| formula | space group | functional | result |
|---|---|---|---|
| cubic perovskite BaLiH3 | - | r²SCAN | electron Fröhlich coupling constant α 1.07; electron Fröhlich polaron binding energy E_pol 126.7 meV; Fröhlich coupling constant for holes 1.07; binding energy of the large hole polaron 127.3 meV; high-frequency relative permittivity used in polaron modelling 4.49; static dielectric constant used in the polaron calculation 13.8 |
| spinel Ga2ZnO4 | - | r²SCAN | electron Fröhlich coupling constant α 1.14; electron Fröhlich polaron binding energy E_pol 89.5 meV; Fröhlich coupling constant for holes 3.39; binding energy of the large hole polaron 276.0 meV; high-frequency relative permittivity used in polaron modelling 3.85; static dielectric constant used in the polaron calculation 10.5 |
| Bi2LuO4I | P4/mmm | r²SCAN | electron Fröhlich coupling constant α 1.20; electron Fröhlich polaron binding energy E_pol 49.9 meV; Fröhlich coupling constant for holes 2.89; binding energy of the large hole polaron 117.6 meV; average energy of the polar LO modes 41 meV; high-frequency relative permittivity used in polaron modelling 5.97 |
| TaBiRa2O6 | I4/m | r²SCAN | electron Fröhlich coupling constant α 2.36; electron Fröhlich polaron binding energy E_pol 162.5 meV |
| vacancy-ordered double perovskite SnRb2Br6 | - | r2SCAN+rVV10 | electron Fröhlich coupling constant α 2.83; electron Fröhlich polaron binding energy E_pol 40.4 meV; Fröhlich coupling constant for holes 6.15; average energy of the polar LO modes 14 meV; static dielectric constant used in the polaron calculation 6.8 |
| Ba2H2BrF | P3m1 | r2SCAN+rVV10 | electron Fröhlich coupling constant α 3.20; electron Fröhlich polaron binding energy E_pol 185.5 meV; Fröhlich coupling constant for holes 3.58; binding energy of the large hole polaron 208.2 meV; static dielectric constant used in the polaron calculation 9.4; average energy of the polar LO modes 57 meV |
| rutile GeO2 | P42/mnm | r²SCAN | electron Fröhlich coupling constant α 1.13; electron Fröhlich polaron binding energy E_pol 98.9 meV; Fröhlich coupling constant for holes 2.52; binding energy of the large hole polaron 226.5 meV; high-frequency relative permittivity used in polaron modelling 4.01; static dielectric constant used in the polaron calculation 12.9 |
| pyrite-type MgSe2 | Pa-3 | r²SCAN | electron Fröhlich coupling constant α 0.93; electron Fröhlich polaron binding energy E_pol 33.9 meV; Fröhlich coupling constant for holes 1.16; binding energy of the large hole polaron 42.4 meV; average energy of the polar LO modes 36 meV; high-frequency relative permittivity used in polaron modelling 6.44 |